Task: estimate the PET-OMat-S (machine-learned potential) result for Ga2N in I41/amd.
Answer: minimum optical phonon frequency ω_min at the Γ point (imaginary modes negative) -167.8 cm-1

Task: estimate the HSE06 result for Ba3H2As4O14 in #15.
Answer: calculated smallest valence-to-conduction band separation at the same k-point 5.65 eV and calculated SOC-corrected band gap 5.65 eV

Task: estimate the r2SCAN result for Co3Pd in #187.
Answer: shear modulus μ 86.4 GPa, Young's modulus E 228 GPa, Poisson's ratio 0.32, crystal density 9.83 g cm⁻³, bulk modulus of elasticity 207 GPa and universal anisotropy index A^U 0.09

Q: What does r2SCAN give for Ti2CuAu in #51?
A: The formation energy from the elements is -0.3 eV/atom.

Q: What does r2SCAN+rVV10 give for CsNa3Tl2I6 in #12?
A: The electron occupation of the 5p subshell per cesium atom is 6.0, the occupied Cs 5p band centre relative to the VBM is -7.60 eV, the electron occupation of the 6s subshell per thallium atom is 2.0, the occupied Tl 6s band centre relative to the VBM is -4.07 eV, the electron occupation of the 6p subshell per thallium atom is 0.9 and the electron occupation of the 5p subshell per iodine atom is 5.6.

Q: What does r2SCAN+rVV10 give for Nb3Te5 in P1?
A: The DOS at the Fermi level is 0.31 per eV per atom.

Task: estimate the r2SCAN result for BiSc4Te2Se in P2/m.
Answer: resistivity × MFP, worst axis 30.7 ×10⁻¹⁶ Ω m²

Task: estimate the RPA+ on HSE06's orbitals result for O vacancy diffusion in germanium dioxide (GeO2) (rutile, doubly positive) (remark: not checked against measurements).
Answer: E_m (second-shortest jump, 2.68 Å) 1.72 eV

Q: What does vdW-DF2 give for HfTiNi3W in R3m (remark: doubtful: it includes the strain energy of another functional's geometry)?
A: The formation energy from the elements is -0.2 eV/atom.

Task: estimate the HSE06 result for Mg2HfZrRh2Ga2 in #115 (ordered, space group P-4m2, 100% unlike pairs).
Answer: electronic DOS in a window of about ±0.4 eV centered on the Fermi energy 0.357 states/eV per atom

Q: What does r2SCAN give for MgNiAl3 in #11?
A: The calculated band gap is 0.0 eV.

Q: What does BEEF-vdW give for alpha-TiPt (under +3.38% shear between [100] and [010])?
A: The minimum optical phonon frequency ω_min at the Γ point (imaginary modes negative) is 64.67 cm-1.

Task: estimate the r2SCAN result for Ce2SbO2 in I4/mmm.
Answer: Ce-5d N(E_F) per eV per Ce atom 0.15, Ce-4f N(E_F) per eV per Ce atom 2.80, Sb-5s N(E_F) per eV per Sb atom 0.009, Sb-5p N(E_F) per eV per Sb atom 0.71 and O-2p N(E_F) per eV per O atom 0.042

Q: What does r2SCAN+U give for Ca2NiRhO6 in #12?
A: The electron effective mass along the b axis is 0.76 m₀, the electron effective mass in a direction tilted 4 degrees from the a axis is 7.1 m₀ and the electron effective mass along a direction 4° from the reciprocal axis c* is 49 m₀.

Task: estimate the r2SCAN result for a (11-20)-oriented surface of Mn2Co3Al in #164.
Answer: surface energy σ 2.4 J m⁻²

Q: What does HSE06, on the structure from r2SCAN+U, of the electrons alone, at long wavelengths give for Fe5(PO4)4 in #2?
A: The real part of the refractive index is 1.838 and the refractive index anisotropy (Δn) is 0.076.

Task: estimate the r2SCAN result for La2Bi4O9 in C2.
Answer: stiffness matrix element C11 121 GPa, stiffness matrix element C12 49.6 GPa, stiffness matrix element C13 58.6 GPa, stiffness matrix element C22 118 GPa, stiffness matrix element C23 69.7 GPa and stiffness matrix element C33 140 GPa

Q: What does r2SCAN+rVV10 give for Ge3STe2 in Cm?
A: The CBM effective mass is 0.20 m₀.

Task: estimate the rVV10 result for VMo2S5Se in #156 (remark: without LO-TO splitting).
Answer: highest Γ-point phonon frequency 437 cm-1

Q: What does r2SCAN+U give for CoGeAsO6 in #15?
A: The average on-site plus induced spin moment μ_s per Co is 4 Bohr magnetons.

Q: What does r2SCAN+U give for Co2As2O5 in #2?
A: The mean Bader charge on cobalt atoms is 1.41 e, the mean Bader charge on arsenic atoms is 1.78 e and the mean Bader charge on oxygen atoms is -1.27 e.

Task: estimate the PBEsol result for GaVO4 in F-43m (on the lattice of AlVO4).
Answer: minimum optical phonon frequency ω_min at the Γ point (imaginary modes negative) -142.4 cm-1

Task: estimate the r2SCAN result for La2AuZn2 in #12.
Answer: Re ε_r at 633 nm wavelength -8.8 and ε″(633 nm) 16

Task: estimate the r2SCAN+rVV10 result for C14H12N2O4S in #4.
Answer: principal component of the electric field gradient at the sulfur site 3.15 ×10²¹ V/m², η of the EFG at S 0.07, magnitude of the S quadrupole coupling constant 5.29 MHz and highest pure quadrupole resonance frequency of sulfur 2.65 MHz